Task: estimate the r2SCAN shifted to the HSE06 gap result for rhombohedral Pr(HCO₂)₃ (praseodymium formate) (R3m).
Answer: refractive index at 589 nm (across c) 1.72 and refractive index at 589 nm (along c) 1.70

Task: estimate the r2SCAN shifted to the HSE06 gap result for triclinic Li₄PTe (P-1).
Answer: refractive index at 589 nm (at 25° from b) 2.54, refractive index at 589 nm (at 43° from c) 2.57 and refractive index at 589 nm (at 8° from a) 3.24